First-principles data

When AgCrTeO6 (Cc) is calculated with DFT-r2SCAN, the rms atomic displacement of silver per Cartesian direction at 0 K is 0.037 Å, the rms atomic displacement of chromium per Cartesian direction at 0 K is 0.038 Å, the rms atomic displacement of tellurium per Cartesian direction at 0 K is 0.031 Å and the rms atomic displacement of oxygen per Cartesian direction at 0 K is 0.055 Å.

We ran r²SCAN+rVV10 on ZrSe2S (P21/m) and found that its rms atomic displacement of zirconium per Cartesian direction at 0 K is 0.036 Å, its rms atomic displacement of selenium per Cartesian direction at 0 K is 0.042 Å and its rms atomic displacement of sulfur per Cartesian direction at 0 K is 0.054 Å.

When Y<sub>3</sub>CrO<sub>6</sub> (R-3, No. 148) is calculated with r²SCAN+U, the rms atomic displacement of yttrium per Cartesian direction at 0 K is 0.034 Å, the rms atomic displacement of chromium per Cartesian direction at 0 K is 0.036 Å and the rms atomic displacement of oxygen per Cartesian direction at 0 K is 0.054 Å.

We ran DFT-r2SCAN on SrAlON (Pca2<sub>1</sub>, No. 29) and found that its rms atomic displacement of strontium per Cartesian direction at 0 K is 0.043 Å, its rms atomic displacement of aluminum per Cartesian direction at 0 K is 0.043 Å, its rms atomic displacement of oxygen per Cartesian direction at 0 K is 0.063 Å and its rms atomic displacement of nitrogen per Cartesian direction at 0 K is 0.054 Å.

When K<sub>3</sub>Rh(C<sub>2</sub>O<sub>4</sub>)<sub>2</sub>Cl<sub>2</sub>·4H<sub>2</sub>O (C2/m, No. 12) is calculated with DFT-r2SCAN, the rms atomic displacement of potassium per Cartesian direction at 0 K is 0.069 Å, the rms atomic displacement of rhodium per Cartesian direction at 0 K is 0.039 Å, the rms atomic displacement of hydrogen per Cartesian direction at 0 K is 0.163 Å, the rms atomic displacement of carbon per Cartesian direction at 0 K is 0.061 Å, the rms atomic displacement of oxygen per Cartesian direction at 0 K is 0.076 Å and the rms atomic displacement of chlorine per Cartesian direction at 0 K is 0.062 Å.

We ran r²SCAN+U on Li2BaMnV2O8 (P-3) and found that its rms atomic displacement of lithium per Cartesian direction at 0 K is 0.082 Å, its rms atomic displacement of barium per Cartesian direction at 0 K is 0.038 Å, its rms atomic displacement of manganese per Cartesian direction at 0 K is 0.044 Å, its rms atomic displacement of vanadium per Cartesian direction at 0 K is 0.038 Å and its rms atomic displacement of oxygen per Cartesian direction at 0 K is 0.061 Å.

We ran DFT-r2SCAN on Sr6YRh(BO3)6 (R-3) and found that its rms atomic displacement of strontium per Cartesian direction at 0 K is 0.040 Å, its rms atomic displacement of yttrium per Cartesian direction at 0 K is 0.037 Å, its rms atomic displacement of rhodium per Cartesian direction at 0 K is 0.031 Å, its rms atomic displacement of boron per Cartesian direction at 0 K is 0.052 Å and its rms atomic displacement of oxygen per Cartesian direction at 0 K is 0.058 Å.

When SrCaCdP2 (Cmc21) is calculated with r²SCAN+rVV10, the rms atomic displacement of strontium per Cartesian direction at 0 K is 0.046 Å, the rms atomic displacement of calcium per Cartesian direction at 0 K is 0.051 Å, the rms atomic displacement of cadmium per Cartesian direction at 0 K is 0.041 Å and the rms atomic displacement of phosphorus per Cartesian direction at 0 K is 0.052 Å.